Computed values

According to PET-OMat-S+D3(BJ) (machine-learned potential), the point defect V_Se⁰ (site 3 of 3) in monoclinic HfSSe3Zr in P2/m, No. 10 (24-atom simulation cell, with respect to the elemental phases) has a formation energy E_f of 3.45 eV.

At the r2SCAN+D3(BJ) level, the point defect V_Al⁰ (site 1 of 5) in monoclinic Al5As5In2P2 in Cm, No. 8 (42-atom simulation cell, with respect to the elemental phases) (remark: doubtful: it includes the strain energy of another functional's geometry) shows a formation energy E_f of 4.76 eV.

At the LDA level, a neutral F interstitial in Y3ScO6 in Cmc21 (40-atom cell, from the pure elements) (remark: doubtful: it includes the strain energy of another functional's geometry) shows a formation energy E_f of -1.50 eV.

At the r²SCAN level, a neutral Ir vacancy in LaIrGe3 in I4mm (Ir-rich) shows a formation energy E_f of 2.71 eV.

According to SevenNet-l3i5+D3(BJ) (machine-learned potential), the point defect V_O⁰ (site 2 of 8) in monoclinic CdGeO4Zn in Cm, No. 8 (28-atom simulation cell, with respect to the elemental phases) has a formation energy E_f of 3.18 eV.

At the r2SCAN+D3(BJ)-ATM level, the point defect Al_Ga⁰ in orthorhombic AlBGaN3 in Cmc2_1, No. 36 (24-atom simulation cell, with respect to the elemental phases) shows a formation energy E_f of -1.98 eV.

According to GGA-PBEsol, the point defect V_Sn⁰ in cubic AuCuSn in F-43m, No. 216 (24-atom simulation cell, with respect to the elemental phases) has a formation energy E_f of 2.01 eV.

At the LDA level, the point defect V_Hg⁰ (next to 4 Se) in monoclinic Cd2Hg2SSe3 in Pm, No. 6 (32-atom simulation cell, with respect to the elemental phases) (remark: doubtful: it includes the strain energy of another functional's geometry) shows a formation energy E_f of 2.56 eV.

At the r²SCAN level, the point defect V_Ag⁰ in monoclinic Ag4CdGe2S7 in Cc, No. 9 (Wyckoff position 4a at (0.22, 0.31, 0.07), Ag-rich limit) shows a formation energy E_f of 0.93 eV.

According to r²SCAN, the point defect Ag_Mo⁰ in a sheet of Ag2Br6Mo (36-atom simulation cell, with respect to the elemental phases) has a formation energy E_f of 2.40 eV.

According to r²SCAN, a neutral C vacancy (next to 1 Ta and 5 Ti) in TaTi4C5 in I4/m (30-atom cell, from the pure elements) has a formation energy E_f of 0.88 eV.

At the GGA-PBEsol level, the point defect Zn_Te⁰ (site 2 of 6) in orthorhombic ordered Cd0.375Zn0.625Te in Pmm2, No. 25 (32-atom simulation cell, with respect to the elemental phases) (remark: doubtful) shows a formation energy E_f of 2.98 eV.

According to HSE, a neutral Te interstitial in HgZn3Te4 in Pmm2 (32-atom cell, from the pure elements) (remark: doubtful: it includes the strain energy of another functional's geometry) has a formation energy E_f of 2.43 eV.

At the r²SCAN level, the point defect V_Mg⁰ in orthorhombic BiMg2O6P in Cmcm, No. 63 (Mg-rich regime) shows a formation energy E_f of 9.60 eV.

At the GGA-PBEsol level, the point defect V_Y⁰ in tetragonal YZnZr2 in P4mm, No. 99 (32-atom simulation cell, with respect to the elemental phases) shows a formation energy E_f of 1.63 eV.

According to r²SCAN, the point defect V_Mo⁰ in tetragonal Al2Cr2MnMo in P4mm, No. 99 (Mo-rich regime) has a formation energy E_f of 1.29 eV.